Calculated properties

Ti2NiB2 (space group Cmmm) by r2SCAN → unit cell volume 104.6 Å³, number of formula units Z 2
TaNb2Fe (space group I4/mmm) by r2SCAN → conventional cell volume 261.6 Å³, number of formula units Z 4
SrAuSn3 (space group I4mm) by PET-OMat-S (machine-learned potential) → cell volume (Z = 2) 285.8 Å³
Ba2Sr2Cu13 (space group R-3m) by PBE → volume of the unit cell (hexagonal axes, Z = 3) 1144 Å³
RbCuF3 (space group I4/mcm) by PET-MAD-S 1.6 (machine-learned potential) → cell volume (Z = 4) 281.6 Å³, volume per atom 14.08 Å³
MgHfGa2 (space group P4/mmm) by PBEsol → cell volume (Z = 1) 68.96 Å³, volume per atom 17.24 Å³
Bi2CoO5 (space group P1) by r²SCAN+U+rVV10 → unit-cell volume 419.5 Å³, number of formula units Z 4
KZrS2 (space group R-3m) by LDA → conventional cell volume (hexagonal axes) 253.0 Å³, number of atoms in the cell 12
Sr3Au3Ga8 (space group C2/m) by r2SCAN → volume of the unit cell 581.8 Å³, number of formula units Z 2, volume per atom 20.78 Å³
1T-TiS2 by r²SCAN+rVV10 → unit cell volume 57.84 Å³, number of formula units Z 1
Cd5Se2Te3 (space group I-4m2) by r2SCAN → unit-cell volume 651.9 Å³, number of formula units Z 2
GaAlO3 (space group I4/mcm) by PBEsol → conventional cell volume 187.7 Å³, number of atoms in the cell 20
Au3BiS4 (space group I-42m) by HSE06 → unit-cell volume (16 atoms) 388.4 Å³
NdPd2As2 (space group I4/mmm) by r²SCAN+rVV10 → volume of the unit cell 188.5 Å³, number of formula units Z 2
SnTe (space group Pm-3m) by r²SCAN+rVV10 → conventional cell volume (Z = 1) 57.30 Å³, volume per atom 28.65 Å³
LiMg3Mn2Te6 (space group P1) by r2SCAN → unit cell volume 808.8 Å³, number of atoms in the cell 24